Calculated properties

Formula & Space group & System & Functional & Remark & Result \\
\hline
Ca$_{2}$Sr$_{2}$P$_{2}$O & I4/mmm, No. 139 & - & DFT-r2SCAN & - & B$_{0}$ 61 GPa \\
Al$_{6}$Cu & I4/mmm, No. 139 & - & LAK & - & electronic density of states near the Fermi level (within about 0.4 eV) 0.320 states/eV per atom \\
WNiMg$_{2}$O$_{6}$ & P2$_{1}$/c, No. 14 & - & DFT-HSE06 & - & computed minimum direct energy gap 4.03 eV; bandgap calculated with spin–orbit coupling (SOC) 3.87 eV \\
SnPt$_{6}$Ba$_{2}$P & C2/m, No. 12 & - & DFT-r2SCAN & - & barium electric field gradient (V$_{zz}$) 4.42 ×10²¹ V/m²; EFG asymmetry parameter η at the Ba site 0.99; size of the Ba NMR quadrupolar coupling C$_{Q}$ 25.2 MHz; highest nuclear quadrupole resonance frequency of barium 14.5 MHz; tin electric field gradient (V$_{zz}$) -13.5 ×10²¹ V/m²; EFG asymmetry parameter η at the Sn site 0.05 \\
Ti$_{3}$LaO$_{7}$ & P2$_{1}$/m, No. 11 & - & r2SCAN+U & - & centroid of the La-projected phonon DOS 115 cm^-1; centroid of the Ti-projected phonon DOS 301 cm^-1; centroid of the O-projected phonon DOS 416 cm^-1 \\
In$_{2}$Ag$_{2}$GeSe$_{6}$ & Cc, No. 9 & - & DFT-HSE06 & - & net magnetization 0.00 Bohr magnetons per atom \\
Rb2PaF7 & C2/c & holes & r2SCAN with spin–orbit coupling & The holes are so heavy that they may hop rather than move in bands, which the calculation assumes & S at carrier concentration 1e+18 cm⁻³ and T = 300 K 736 μV K⁻¹; S at carrier concentration 1e+19 cm⁻³ and T = 300 K 537 μV K⁻¹; S at carrier concentration 1e+20 cm⁻³ and T = 300 K 339 μV K⁻¹; S at carrier concentration 1e+21 cm⁻³ and T = 300 K 141 μV K⁻¹ \\
ScCu$_{3}$S$_{3}$ & R-3, No. 148 & electrons & r2SCAN with spin–orbit coupling & The undoped crystal's own electrons and holes change the coefficient by 10 μV/K or more up to 10¹⁸ per cm³ at 900 K, and the second set's often at heavier doping and lower temperature too. Those values hang on the gap, and on giving electrons and holes the same relaxation time. r2SCAN usually makes a gap too narrow. HSE06 gives these bands a gap of 1.95 eV & S at carrier concentration 1e+18 cm⁻³ and T = 900 K -573 μV K⁻¹; S at carrier concentration 1e+19 cm⁻³ and T = 900 K -569 μV K⁻¹; S at carrier concentration 1e+20 cm⁻³ and T = 900 K -374 μV K⁻¹; S at carrier concentration 1e+21 cm⁻³ and T = 900 K -183 μV K⁻¹ \\